{"compound": "potassium gold tin sulfide K2Au2SnS4", "space_group": "P-1", "method": "HSE06, corrected for spin-orbit coupling", "remark": "it relaxed far from the starting structure", "theoretical minimum vertical gap between the valence and conduction bands [eV]": 3.29}
{"compound": "K1 O6 Se2 Y1", "space_group": "Pnma", "method": "r2SCAN", "high-frequency relative permittivity": 2.96, "ionic permittivity": 5.54, "index of refraction": 1.72, "refractive index anisotropy (Δn)": 0.105, "R (below E_g)": 0.070, "optical polarizability [Å³ per formula unit]": 15.8}
{"compound": "LaV2Ge2", "space_group": "I4/mmm", "method": "r2SCAN", "real part ε_1 of the complex permittivity for 633 nm light": 7.1, "imaginary part of the dielectric function at 633 nm": 19}
{"compound": "Ca-Ni-Cu compound CaNiCu2", "space_group": "R-3m", "method": "r2SCAN", "width of the energy range where the principal components of Re ε differ in sign [eV]": 0.02, "avg. Im ε_inter for λ from 800 to 2500 nm": 14}
{"compound": "strontium bismuth tantalum oxide SrBi2Ta2O9", "space_group": "Aea2", "system": "(010)-oriented surface, a half-occupied layer of O termination above Ta, from the bulk band edges", "method": "HSE06", "surface EA [eV]": 5.70, "observed": "SrBi2Ta2O9 (Cmc21): surface electron affinity = 3.4 eV (film, XPS)"}
{"compound": "interface of Ga0.5625In0.4375Sb with MgTe grown on CdSe0.25Te0.75(110)", "method": "HSE06 + SOC", "remark": "a layer has next to no gap; this method failed a lab check: barrier for electrons", "conduction band offset of the second layer with respect to the first layer [eV]": 1.462}
{"compound": "ZnSc2S4", "space_group": "Fd-3m", "system": "at 600 K", "method": "r2SCAN", "cutoff frequency for 50% of the phonon heat transport [cm^-1]": 43, "cutoff frequency for 90% of the phonon heat transport [cm^-1]": 135}
{"compound": "orthorhombic SrCuO2", "method": "PBEsol", "electronic density of states near the Fermi level (within about 0.2 eV) [states/eV per atom]": 0.731, "electron spin polarization in an energy window around E_F [%]": -0.85, "largest single-site spin moment (m_max) [Bohr magnetons]": 0.086}
{"compound": "amorphous Sb44As16Te40", "method": "r2SCAN with HSE06's shift", "remark": "a learned potential made the glass; this method failed a lab check: Tauc gap, between like materials", "theoretical Tauc-plot optical bandgap [eV]": 0.481}
{"compound": "a-SiO2/Si(111) interface, slab 3 of 3", "method": "r2SCAN+rVV10", "remark": "an idealized interface; not checked against measurements", "relaxed-ion interfacial 1/C [m²/F]": 5.2, "relaxed-ion interfacial contribution to the equivalent oxide thickness [angstrom]": 1.8}
{"compound": "vanadium carbide V23C6", "space_group": "Fm-3m", "method": "r2SCAN", "electric field gradient (EFG) V_zz at carbon nuclei [×10²¹ V/m²]": 0.71, "asymmetry parameter of the electric field gradient at C": 0.00}
{"compound": "F5 Li3 O1 V1", "space_group": "P1", "system": "neutral Li vacancy (site 2 of 3), 30-atom cell", "method": "DD-RSH-CAM", "remark": "doubtful", "theoretical widest DOS gap near the Fermi level E_F [eV]": 5.473}
{"compound": "lithium palladium hydride Li3Pd2H4", "space_group": "C2/m", "method": "r2SCAN", "formation energy [eV per atom]": -0.39}
{"compound": "As3 B4 N1", "space_group": "Pmm2", "method": "r2SCAN", "wavenumber of the lowest-lying optical phonon at the Brillouin zone centre (negative if imaginary) [cm^-1]": -276.9}
{"compound": "BaSrSi", "space_group": "Pnma", "method": "r2SCAN", "shear modulus μ [GPa]": 12.4, "E [GPa]": 31.6, "Poisson's ratio (μ)": 0.28, "theoretical density [g/cc]": 3.85, "bulk modulus of elasticity [GPa]": 23.6, "A^U": 0.55}
{"compound": "niobium molybdenum selenide NbMoSe4", "space_group": "P-6m2", "method": "r2SCAN+rVV10", "mean Bader basin volume V_Bader of Nb [Å^3]": 13.5, "mean Bader basin volume V_Bader of Mo [Å^3]": 14.2, "mean Bader basin volume V_Bader of Se [Å^3]": 25.4}